First-principles data

CsK2Cl3 [P-3m1] by r²SCAN -> formation energy from the elements -2.2 eV atom⁻¹
SrPdGa4 [#63] by r²SCAN -> formation energy from the elements -0.5 eV atom⁻¹
LiPb2SbTe4 [#10] by r2SCAN+rVV10 -> formation energy from the elements -0.5 eV atom⁻¹
Ni4AuGa [#12] by r²SCAN -> formation energy from the elements -0.1 eV atom⁻¹
L21 Pd2HfAl by SCAN -> formation energy from the elements -0.9 eV atom⁻¹
CeBN2 [P-1] by r²SCAN -> formation energy from the elements -1.5 eV atom⁻¹
CaPtP [#187] by HSE06 (remark: doubtful: it includes the strain energy of another functional's geometry) -> formation energy from the elements -1.2 eV atom⁻¹
La2Ir4AlGe3 [#115] by r²SCAN -> formation energy from the elements -0.9 eV atom⁻¹
Cu2MgGeTe4 [#121] by HSE06 -> formation energy from the elements -0.4 eV atom⁻¹
C3H3BrN2O3 [#11] by MS0 (remark: doubtful: it includes the strain energy of another functional's geometry) -> formation energy from the elements -0.1 eV atom⁻¹
La5RhAu2N [#36] by r²SCAN -> formation energy from the elements -0.9 eV atom⁻¹
NaCaAlF6·H2O [P21/c] by r²SCAN -> formation energy from the elements -3.1 eV atom⁻¹
ScTiNi [#62] by r²SCAN -> formation energy from the elements -0.4 eV atom⁻¹
rocksalt LuTe by r2SCAN+rVV10 -> formation energy from the elements -1.3 eV atom⁻¹
LaPtCuGe2 [P4/nmm] by r²SCAN -> formation energy from the elements -0.8 eV atom⁻¹
Mn5Ru [P-62m] by PET-OMat-S (machine-learned potential) -> formation energy from the elements 0.0 eV atom⁻¹